Computed values

r2SCAN+rVV10 predicts that trigonal Co2GaTaS6 in P3m1, trigonal (remark: the magnetic order is undecided) has a largest atomic moment of 0.58 μB, a magnetisation of 0.03 T, a size of the spin polarisation at Fermi level of 83 % and a lead of parallel spins over the best other order of 2 meV per magnetic atom.
DFT-r2SCAN predicts that hexagonal Nb2Fe3Ge in P63/mmc, hexagonal has a wavelength (dip in reflectance) of 390 nm and a reflectance (dip in reflectance) of 49 %.